Simulation summary

* wurtzite AlN [P63mc], B on Al's site next to B on Al's site: r2SCAN (remark: some electrons of B_Al–B_Al(-2) may be the host's own) trap level E_t − E_v (0/2−) 4.53 eV
* AcIO6Zn [#149]: r2SCAN energy offset between the first and second valence bands 0.00 eV
* Ca3GaGe3 [Imm2]: r2SCAN plasma frequency 3.14 eV, root mean square (RMS) electron velocity on the Fermi surface 5.04 ×10⁵ m/s, ρλ 27.3 ×10⁻¹⁶ Ω m², minimum plasma energy ħω_p 1.79 eV, largest intraband plasma frequency 4.21 eV, ρλ along the most favorable axis 15.1 ×10⁻¹⁶ Ω m²
* Al2ClF25Sr10 [#227]: r2SCAN shifted to the HSE06 gap long-wavelength refractive index 1.50, high-frequency dielectric constant 2.25, real refractive index (589 nm) 1.51, Abbe number V_d 95, direct-transition absorption onset at α = 1 × 10⁴ cm⁻¹ 8.35 eV, calculated absorption threshold measured from the band-gap energy 0.05 eV
* AgO5SbSi [#52]: r2SCAN hole effective mass along [001] 7.0 mₑ, m_h* (∥ a) 28 mₑ
* A-site-ordered perovskite Cu3Mn4O12Y: r2SCAN+U V_zz(Y) 0.00 ×10²¹ V/m², V_zz(Cu) -9.28 ×10²¹ V/m², electric field gradient asymmetry η at the copper nucleus 0.28, absolute value of the nuclear quadrupole coupling constant of copper 49.4 MHz, highest pure quadrupole resonance frequency of copper 25.0 MHz, V_zz(Mn) -1.27 ×10²¹ V/m²
* Mn5Cr(PO4)6 [P1]: r2SCAN+U bulk elastic modulus 135 GPa
* Fe3Ni2 [P4/mmm]: PBEsol+DMFT at 600 K with a fixed double counting, paramagnetic DMFT gap in the paramagnetic phase 0.0 eV, largest equal-time local moment along one axis in DMFT 2.56 μB, maximum single-axis long-lived local moment of the paramagnetic phase from DMFT 2.17 μB
* Y2MnZrS6 [R3], spins 120° spiral: HSE06 net spin moment 0.00 μ_B/atom
* MnSbZr [#62]: r2SCAN net spin moment 0.00 μ_B/atom
* InNbRh2 [#123]: r2SCAN E_f -0.50 eV atom⁻¹
* CrNTi3 [#221], u: 5.8, double counting: fixed, bands: r2scan, kelvin: 600: r2SCAN+DMFT at 600 K with U = 5.8 eV and a fixed double counting magnetic-ion contribution to the states at the poorer edge of the DMFT gap (0 if there is no gap or a wide band sets it) 0.00 %
* AlFe2Pt3 (10-1) surface [#11]: r2SCAN surface energy per unit area 2.02 J m⁻²
* Pd2SnY2 [#65]: r2SCAN partial DOS of Y 4d states at E_F per eV and Y atom 0.51, partial DOS of Pd 4d states at E_F per eV and Pd atom 0.12, partial DOS of Sn 5s states at E_F per eV and Sn atom 0.035, partial DOS of Sn 5p states at E_F per eV and Sn atom 0.46
* Nb2O7Ti [#14], NSP calculation: r2SCAN+rVV10 ρ_calc 5.04 g/cm3, cohesion energy 6.90 eV atom⁻¹; vs observed: Nb2O7Ti (monoclinic, C2/m): density 4.34 g/cm³
* LiRbS3Zr [#63]: r2SCAN shifted to the HSE06 gap calculated absorption threshold measured from the band-gap energy 0.27 eV, direct-transition absorption onset at α = 10 × 10⁴ cm⁻¹ 2.87 eV, absorption coefficient at 589 nm from direct transitions 0.00 per μm, ideal solar cell efficiency for a 0.5 μm thick absorber with direct absorption only 11.4 %